Calculated properties

Q: What does r²SCAN give for KScS2 (space group P-3m1)?
A: The unit-cell volume is 93.29 Å³ and the number of formula units Z is 1.

Q: What does r²SCAN give for Au1 In1 Pd4 (space group C2/m)?
A: The unit cell volume (Z = 2) is 193.3 Å³ and the volume per atom is 16.11 Å³.

Q: What does PBEsol give for Ag3PS4 (space group Pmn21)?
A: The volume of the conventional unit cell is 329.9 Å³, the number of formula units Z is 2 and the volume per atom is 20.62 Å³.

Q: What does r²SCAN give for Ba3Sr3ZrO8 (space group C2/m)?
A: The volume of the conventional unit cell (Z = 2) is 576.8 Å³ and the volume per atom is 19.23 Å³.

Q: What does r2SCAN+rVV10 give for F3 Ti1 (space group P63/mcm)?
A: The volume of the unit cell (Z = 2) is 103.3 Å³.

Task: estimate the r²SCAN result for Nb6 Ni1 Ru1 (space group Pm-3).
Answer: volume of the conventional unit cell (Z = 1) 133.4 Å³ and volume per atom 16.67 Å³

Q: What does r²SCAN give for Ir4 Ni1 (space group R-3m)?
A: The unit cell volume (hexagonal axes) is 204.1 Å³ and the number of formula units Z is 3.

Task: estimate the AM05 result for Hf1 Li1 Ni1 (space group I4mm).
Answer: conventional cell volume 88.67 Å³, number of atoms in the cell 6 and volume per atom 14.78 Å³

Task: estimate the PET-OMat-S (machine-learned potential) result for Ti4MoPt3 (space group P4/mmm).
Answer: cell volume (8 atoms) 127.1 Å³ and volume per atom 15.88 Å³

Q: What does PET-OMat-S (machine-learned potential) give for Ga3AlP2N2 (space group Amm2)?
A: The cell volume is 251.7 Å³ and the number of atoms in the cell is 16.

Q: What does PET-MAD-S 1.6 (machine-learned potential) give for Ag1 Hg2 In1 S4 (space group I-42m)?
A: The volume of the conventional unit cell is 405.5 Å³ and the number of atoms in the cell is 16.

Q: What does r²SCAN give for Li1 N1 O3 (space group R-3c)?
A: The unit cell volume (hexagonal axes, Z = 6) is 283.3 Å³.